DFT results

silicon aluminum oxynitride glass (Si0.93Al0.07O0.587N0.919) by r2SCAN+rVV10 (remark: a learned potential made the glass) → mass per unit volume 2.87 g/cm³
barium tritelluride (space group P-421m, No. 113) by r2SCAN+rVV10 → shear modulus G 20 GPa, Young's modulus E 49 GPa
K2Na2ThSe4 (space group C2/m, No. 12) by r2SCAN+rVV10 → formation energy -1.60 eV atom⁻¹
Ti5Co6In (space group Cmmm, No. 65) by r2SCAN meta-GGA → resistivity–mean free path product along the worst axis 34.1 ×10⁻¹⁶ Ω m², degree of transport spin polarisation 100 %
MgScPtRh (space group F-43m) by HSE06 hybrid DFT (remark: without LO-TO splitting) → highest Γ-point phonon frequency 303 1/cm
Ti2Se3 (space group R-3c, No. 167) by optPBE-vdW (remark: doubtful: it includes the strain energy of another functional's geometry) → formation energy -1.15 eV atom⁻¹
Ca2Rh2ZnAl (space group Ibam, No. 72) by r2SCAN meta-GGA → ω_p 4.37 eV, Fermi velocity v_F (rms) 6.00 ×10⁵ m/s, resistivity–mean free path product (ρλ) 16.9 ×10⁻¹⁶ Ω m², smallest intraband plasma frequency 2.98 eV, plasma frequency along the direction where it is highest 4.93 eV, ρ × λ (best axis) 13.7 ×10⁻¹⁶ Ω m²
YCo3Ti2N4 (space group P21/m, No. 11) by r2SCAN meta-GGA (remark: the magnetic order is undecided) → net magnetic moment μ 0.38 μB per atom
GaN/Al0.5Ga0.5N on GaN(0001) by HSE06+SOC → conduction band offset (Al0.5Ga0.5N relative to GaN) 0.559 eV, theoretical energy gap of GaN 3.223 eV, theoretical energy gap of Al0.5Ga0.5N 4.121 eV
Zr7As2P2 (space group Imm2, No. 44) by r2SCAN meta-GGA → formation energy -1.19 eV atom⁻¹
titanium tetrafluoride (space group P21/c, No. 14) by r2SCAN+rVV10 → stiffness matrix element C46 -2.2 GPa
CsNa2Bi (space group Pmmn, No. 59), [010] axis strained uniaxially by -0.5% by GGA-PBEsol → mean atomic volume 39.9 Å^3/atom
MoCo5Pt6 (space group Immm) by GGA-PBEsol → formation energy -0.12 eV atom⁻¹
ScZr8 (space group I4/mmm, No. 139) by r2SCAN meta-GGA → PDOS(E_F) of scandium 3d orbitals per eV per atom of Sc 1.04, PDOS(E_F) of zirconium 4d orbitals per eV per atom of Zr 1.30
monoclinic gallium(III) oxide, C on the O site paired with Al on the Ga site by r2SCAN meta-GGA → metastable (0/+) level relative to the valence band maximum 1.40 eV
rutile-structured MgF2(100)–Pd(001) interface by r2SCAN+rVV10 → equilibrium interfacial distance d_0 2.36 Å